CaLaI5 [Cmcm]; DD-r²SCANH with spin-orbit coupling; excess of the least direct gap over the band gap by DD-r2SCANH 0.18 eV
Al4SiO7 [Pmn21]; DD-r²SCANH; excess of the least direct gap over the band gap by DD-r2SCANH 0.32 eV
NaBiS2 [R-3m]; DD-r²SCANH with spin-orbit coupling; excess of the least direct gap over the band gap by DD-r2SCANH 0.10 eV
GaGeO3 [P-31m]; DD-r²SCANH with spin-orbit coupling; excess of the least direct gap over the band gap by DD-r2SCANH 0.08 eV